First-principles data

CsEuBr3 (space group Pnma)
functional: r2SCAN+rVV10
pressure derivative of the band gap: 63.9 meV/GPa
calculated slope of E_g versus the natural logarithm of volume: -1.24 eV
calculated derivative of the smallest direct gap with respect to ln V: -1.24 eV
logarithmic volume derivative of the magnetic moment: 0.00
inverse volume compressibility: 19.4 GPa

AgAlSnS4 (space group I-4)
functional: r²SCAN
pressure derivative of the band gap: 80.8 meV/GPa
calculated slope of E_g versus the natural logarithm of volume: -2.87 eV
calculated derivative of the smallest direct gap with respect to ln V: -0.95 eV
inverse volume compressibility: 35.5 GPa

Tl2Se3 (space group C2/c)
functional: r2SCAN+rVV10
pressure derivative of the band gap: -14.2 meV/GPa
calculated slope of E_g versus the natural logarithm of volume: 0.39 eV
calculated derivative of the smallest direct gap with respect to ln V: 1.33 eV
inverse volume compressibility: 27.4 GPa

K2ZnBr3Cl (space group P2_1/m, #11)
functional: r2SCAN+rVV10
pressure derivative of the band gap: -35.5 meV/GPa
calculated slope of E_g versus the natural logarithm of volume: 0.50 eV
calculated derivative of the smallest direct gap with respect to ln V: 0.44 eV
inverse volume compressibility: 14.2 GPa

CsNd2CuSe4 (space group Cmcm, #63)
functional: r2SCAN+rVV10
remark: 4f levels left out
pressure derivative of the band gap: -48.4 meV/GPa
calculated slope of E_g versus the natural logarithm of volume: 2.35 eV
calculated derivative of the smallest direct gap with respect to ln V: 1.67 eV
inverse volume compressibility: 48.5 GPa

CH10Cl3MnNO2 (space group P21/c)
functional: r2SCAN+U+rVV10
pressure derivative of the band gap: 87.0 meV/GPa
calculated slope of E_g versus the natural logarithm of volume: -1.68 eV
calculated derivative of the smallest direct gap with respect to ln V: -1.70 eV
logarithmic volume derivative of the magnetic moment: 0.01
inverse volume compressibility: 19.3 GPa

NaNd2IrO6 (space group P21/c)
functional: r²SCAN
remark: 4f levels left out; 4f moments left out
pressure derivative of the band gap: -4.6 meV/GPa
calculated slope of E_g versus the natural logarithm of volume: 0.57 eV
calculated derivative of the smallest direct gap with respect to ln V: 0.57 eV
logarithmic volume derivative of the magnetic moment: 0.17
inverse volume compressibility: 125 GPa

thortveitite-type Mg2P2O7
functional: r²SCAN
pressure derivative of the band gap: 58.5 meV/GPa
calculated slope of E_g versus the natural logarithm of volume: -7.50 eV
calculated derivative of the smallest direct gap with respect to ln V: -5.93 eV
inverse volume compressibility: 128 GPa

Nb(AsF6)F4 (space group P-1)
functional: r2SCAN+rVV10
pressure derivative of the band gap: 41.9 meV/GPa
calculated slope of E_g versus the natural logarithm of volume: -0.59 eV
calculated derivative of the smallest direct gap with respect to ln V: -0.54 eV
inverse volume compressibility: 14.0 GPa

Ba3Ir(CN)3 (space group P6_3/m, #176)
functional: r²SCAN
pressure derivative of the band gap: -2.2 meV/GPa
calculated slope of E_g versus the natural logarithm of volume: 0.12 eV
calculated derivative of the smallest direct gap with respect to ln V: -1.43 eV
inverse volume compressibility: 55.1 GPa

NiMn3O8 (space group R-3m, #166)
functional: r2SCAN+U+rVV10
pressure derivative of the band gap: -51.1 meV/GPa
calculated slope of E_g versus the natural logarithm of volume: 2.35 eV
calculated derivative of the smallest direct gap with respect to ln V: 2.14 eV
logarithmic volume derivative of the magnetic moment: 0.13
inverse volume compressibility: 45.9 GPa

ζ-V2O5 (space group C2/m, #12)
functional: r²SCAN
pressure derivative of the band gap: -48.2 meV/GPa
calculated slope of E_g versus the natural logarithm of volume: 2.37 eV
calculated derivative of the smallest direct gap with respect to ln V: 1.85 eV
inverse volume compressibility: 49.1 GPa
expt.: V2O5 (Pmmn): bulk modulus 50 GPa

Sr(PF6)2 (space group P-4m2, #115)
functional: r2SCAN+rVV10
pressure derivative of the band gap: 43.6 meV/GPa
calculated slope of E_g versus the natural logarithm of volume: -0.77 eV
calculated derivative of the smallest direct gap with respect to ln V: -0.76 eV
inverse volume compressibility: 17.7 GPa

EuZrS3 (space group Pnma, #62)
functional: r²SCAN
pressure derivative of the band gap: 3.1 meV/GPa
calculated slope of E_g versus the natural logarithm of volume: -0.23 eV
calculated derivative of the smallest direct gap with respect to ln V: -0.23 eV
logarithmic volume derivative of the magnetic moment: 0.04
inverse volume compressibility: 73.1 GPa

Cs2GaH3P4O14 (space group P2_1/c, #14)
functional: r²SCAN
pressure derivative of the band gap: 155 meV/GPa
calculated slope of E_g versus the natural logarithm of volume: -4.47 eV
calculated derivative of the smallest direct gap with respect to ln V: -4.47 eV
inverse volume compressibility: 28.8 GPa

MnHP2O7 (space group P2_1/c, #14)
functional: r2SCAN+U
pressure derivative of the band gap: -3.3 meV/GPa
calculated slope of E_g versus the natural logarithm of volume: 0.11 eV
calculated derivative of the smallest direct gap with respect to ln V: 0.03 eV
logarithmic volume derivative of the magnetic moment: 0.04
inverse volume compressibility: 34.3 GPa